First-principles data

[DFT-r2SCAN] cubic PdSe (palladium selenide) (Fm3̄m): conventional cell volume = 145.0 Å³, number of atoms in the cell = 8, volume per atom = 18.13 Å³
[DFT-PBE] tetragonal YCo₄C₄ (yttrium cobalt carbide) (P4₂/nmc): conventional cell volume (18 atoms) = 165.2 Å³
[DFT-r2SCAN] cubic MgCr₄S₈ (magnesium chromium sulfide) (F4̄3m): conventional cell volume = 978.1 Å³, number of atoms in the cell = 52
[DFT-r2SCAN] orthorhombic WNbCN (Pmm2): conventional cell volume = 43.09 Å³, number of formula units Z = 1